At the r2SCAN level, TaAl2 (Cmcm) shows a resistivity–mean free path product along the worst axis of 25.4 ×10⁻¹⁶ Ω m².
According to r2SCAN, γ-Be2(BO3)F has a ΔEf of -3.01 eV atom⁻¹.
At the r2SCAN level, GaNb3O9 (Pmc2_1) shows an average Bader charge of Ga of 1.98 e, an average Bader charge of Nb of 2.87 e and an average Bader charge of O of -1.18 e.
According to r2SCAN, Tl2Te (P-3m1) has a lowest optical-branch frequency at the BZ center (negative for an imaginary mode) of 52.70 cm^-1.
At the r2SCAN level, NaOsAsO6 (C2) shows an absolute local spin moment on Os including SOC of 0.68 μB.
At the perturbation theory (r2SCAN) level, CuZnAuSiTe4 (I-4) (temperature: 600, bands: hse06, carriers: holes, doping: 19) shows an AMSET input high-frequency relative permittivity of 12.3.
At the r2SCAN level, CsNa2Ge17 (Fd-3m) shows a 4s-projected local density of states at the Fermi level per eV per germanium atom of 0.099 and a 4p-projected local density of states at the Fermi level per eV per germanium atom of 0.21.
At the r2SCAN+U level, a chemically disordered alloy of Gd0.625Y0.375TiO3 (Pnma) shows a mean nearest-neighbour Y–O distance of 2.44 Å and a mean nearest-neighbour Gd–O distance of 2.47 Å.
At the HSE06 level, CaMgAgAuCd (C222_1) shows a volume of 23.4 Å3/atom.
According to r2SCAN, the 193Ir Mössbauer spectrum of SrIr3P2 (C2/m) has a ⟨δ⟩ relative to Ir metal of -0.72 mm/s.
At the r2SCAN level, Ca4AuTe3 (Pm-3m) shows a theoretical density of 4.89 g/cc, an E_compound − E_competing phases of 146 meV per atom, an E_coh per atom of 3.83 eV atom⁻¹ and a density of states at the Fermi level of 0.45 per eV per atom.
According to r2SCAN, ScHfIr (Pnma) has a 3d-projected local density of states at the Fermi level per eV per scandium atom of 0.87, a 5d-projected local density of states at the Fermi level per eV per hafnium atom of 0.93 and a 5d-projected local density of states at the Fermi level per eV per iridium atom of 0.22.
According to r2SCAN, Ba4Pd3In (Pmm2) has an abs. cross section per particle volume (small sphere in water, 400–700 nm) of 22 μm²/μm³ and an abs. cross section per particle volume (small sphere in water, 700–1350 nm) of 8.4 μm²/μm³.
According to r2SCAN+U, CeOCl (P4/nmm) has a ΔEf of -3.51 eV atom⁻¹. Measurements on it find a formation enthalpy of -1004 kJ/mol (298 K).
At the r2SCAN+rVV10 level, TaNbRu4 (P-3m1) (remark: doubtful: it includes the strain energy of another functional's geometry) shows a ΔEf of -0.12 eV atom⁻¹.
At the r2SCAN level, ZrFeCoSi2 (I-4m2) shows an ωp of 4.02 eV, an RMS Fermi velocity of 4.08 ×10⁵ m/s, a ρλ of 13.8 ×10⁻¹⁶ Ω m², a smallest intraband plasma frequency of 3.50 eV, a max. plasma freq. of 4.90 eV and an electrical resistivity times electron mean free path (ρ·λ) for transport along the best axis of 10.4 ×10⁻¹⁶ Ω m².